First-principles data

Q: What does DFT-r2SCAN give for the (001) surface plane of AgCuIn2S4 (I-42m, #121) (top layer half a layer of AgCu, then 2 S)?
A: The mean surface excess energy per unit area is 0.46 J/m2 and the average isotropic surface stress (positive = tensile) is -0.2 N/m.

Q: What does DFT-r2SCAN give for the (01-12) surface plane of rhombohedral trinickel carbide (top layer Ni, then C and, on the other side, top layer Ni, then Ni and C)?
A: The mean surface excess energy per unit area is 2.00 J/m2 and the average isotropic surface stress (positive = tensile) is 1.5 N/m.